zinc blende BeSe in F-43m / r²SCAN+D3(BJ) / cell volume: 135.2 Å³ / number of formula units Z: 4
Y16Rh15Cd in Fm-3m / r2SCAN / cell volume V: 2593 Å³ / number of atoms in the cell: 128
TiVMo in Pnma / r2SCAN / volume of the conventional unit cell (Z = 4): 183.1 Å³ / volume per atom: 15.26 Å³
MnFe4B2P in I4/mcm / r2SCAN / cell volume V (32 atoms): 312.0 Å³ / volume per atom: 9.750 Å³
LuTaSe4 in P2/c / PBEsol / conventional cell volume (Z = 2): 283.9 Å³ / volume per atom: 23.66 Å³
Sc2WO6 in P212121 / r2SCAN / unit cell volume (36 atoms): 422.6 Å³ / volume per atom: 11.74 Å³
Rh2FeAl in P4/mmm / HSE06 / unit-cell volume: 53.25 Å³ / number of formula units Z: 1 / volume per atom: 13.31 Å³
WMoRu6 in P-6m2 / PBEsol / unit cell volume: 110.6 Å³ / number of formula units Z: 1 / volume per atom: 13.83 Å³
Ba3Mg2Hf3Sb10 in Amm2 / PET-MAD-S 1.6 (machine-learned potential) / cell volume (36 atoms): 1006 Å³
NaCdPS4 in I-4 / PBEsol / unit cell volume: 365.9 Å³ / number of atoms in the cell: 14
ordered Sn0.25Si0.75 in P3m1 / PET-MAD-S 1.6 (machine-learned potential) / unit-cell volume: 188.5 Å³ / number of atoms in the cell: 8 / volume per atom: 23.56 Å³
BaSiSb2 in P3m1 / MACE-MPA-0 (machine-learned potential) / volume of the unit cell: 148.6 Å³ / number of atoms in the cell: 4 / volume per atom: 37.16 Å³